Computed values

Calculations on fluorite CaF<sub>2</sub>(110) deposited on ML MoS<sub>2</sub> with r2SCAN+rVV10 (remark: this method missed its lab check) yield a film material's bulk static relative permittivity normal to the interface of 7.05 and a high-frequency relative permittivity ε<sub>∞</sub> of the film's bulk crystal along the interface normal of 2.20.